Simulation summary

r²SCAN predicts that Li4YPu3S8 (R-3m) has a field gradient Vzz (Y) of 1.13 ×10²¹ V/m² and a field gradient's asymmetry (Y) of 0.00.
r²SCAN+rVV10 shifted to the HSE06 gap gives C₆H₅O₃N (P2₁) an onset of direct absorption at 1 per μm of 3.82 eV, a calculated onset above band gap of 0.13 eV, an onset of direct absorption at 10 per μm of 3.93 eV, a direct absorption at 589 nm of 0.00 per μm and an efficiency of an ideal solar cell 0.5 μm thick by direct absorption of 0.2 %.
r²SCAN+rVV10 shifted to the HSE06 gap gives thallium manganese protactinium selenide (Tl₃Mn₂PaSe₆) (C2/m) a refractive index at 589 nm (nearly perpendicular to the ab plane) of 3.84, a refractive index at 589 nm (along b) of 3.87 and a refractive index at 589 nm (at 8° from a) of 3.87.
r²SCAN+rVV10 gives GaSe(0001) (P6₃/mmc) on top of ZnO(0001)A a work of separation of 0.562 J/m², a shortest distance across of 1.95 Å and an interface dipole of 0.0542 eV.
LDA predicts that indium aluminum phosphide (InAl₂P₃) (Pmn2₁) has a volume of 21 Å³/atom.
r²SCAN predicts that Li₂Mg₂IrAuIn₂ (P4̄m2) has a nearest neighbours (Ir–In) of 2.76 Å, a nearest neighbours (Li–In) of 2.76 Å, a nearest neighbours (Li–Mg) of 2.77 Å and a nearest neighbours (Mg–Au) of 2.86 Å.
r²SCAN predicts that double perovskite Ba₂GdSbO₆ (remark: doubtful) has a hole mass (harmonic mean over directions) of 1.658 m_e.
r²SCAN gives Zr₃Ru intermetallic (P4/mmm) an absorption of a small sphere in water (400 to 700 nm) of 12 μm²/μm³ and an absorption of a small sphere in water (700 to 1350 nm) of 5.2 μm²/μm³.